Calculated properties

Sr2ScNbO6 (space group I4/m); PBEsol; volume of the conventional unit cell (Z = 2) 257.9 Å³
WSi2C3 (space group Imm2); PET-OMat-S (machine-learned potential); unit-cell volume (12 atoms) 136.5 Å³
Ba24ZrSn7O40 (space group I-4m2); HSE06; unit cell volume (Z = 2) 2664 Å³
TaNbPt2S6Se2 (space group Cm); rVV10; unit cell volume 489.2 Å³; number of formula units Z 2
Ce2CoAgIn (space group Pmc21); PBE; cell volume 228.2 Å³; number of formula units Z 2
Sc2SiSe (space group C2/m); SG4; unit cell volume (8 atoms) 157.9 Å³; volume per atom 19.74 Å³
ScWN3 (space group P21/m); PET-OMAD-S (machine-learned potential); volume of the conventional unit cell (10 atoms) 137.6 Å³
HfHg2 (space group Fd-3m); r²SCAN; cell volume 513.3 Å³; number of atoms in the cell 24; volume per atom 21.39 Å³
YScSe3 (space group Fdd2); r2SCAN+rVV10; unit-cell volume 2092 Å³; number of atoms in the cell 80
MnAl5 (space group P6322); PBEsol; volume of the conventional unit cell (12 atoms) 169.8 Å³
Ta4N5 (space group I4/m); r2SCAN+rVV10; unit cell volume 199.6 Å³; number of formula units Z 2
wurtzite GaN; PBE; cell volume 47.17 Å³; number of atoms in the cell 4
zinc-blende SnC; MACE-MPA-0 (machine-learned potential); volume of the conventional unit cell (Z = 4) 128.6 Å³
Ca2FeRuB2 (space group P-4m2); r2SCAN+rVV10; volume of the conventional unit cell 112.6 Å³; number of atoms in the cell 6
SrPb4Se5 (space group Immm); HSE06; unit cell volume 593.7 Å³; number of atoms in the cell 20
Sc2ZrAs2Se2 (space group Pmmm); PBEsol; cell volume V (Z = 1) 153.2 Å³
TiGeO4 (space group Pnc2); MACE-MPA-0 (machine-learned potential); unit cell volume (12 atoms) 120.5 Å³
Pd2Co6GeSi7 (space group Pm); r²SCAN; conventional cell volume 199.0 Å³; number of atoms in the cell 16
Cu2CdHfS4 (space group Fmm2); MACE-MPA-0 (machine-learned potential); unit-cell volume 697.3 Å³; number of formula units Z 4; volume per atom 21.79 Å³
BaLi5 (space group P6/mmm); r²SCAN; unit-cell volume (Z = 1) 179.5 Å³
Fe3NiB4 (space group Imm2); MACE-MPA-0 (machine-learned potential); volume of the unit cell (16 atoms) 124.7 Å³
NbAu5 (space group Cmmm); r²SCAN; unit-cell volume (12 atoms) 211.8 Å³
GaY2BN4 (space group Pm); PBE; cell volume (Z = 1) 98.01 Å³
ScAlN2 (space group P-4m2); PBE; cell volume 50.25 Å³; number of formula units Z 1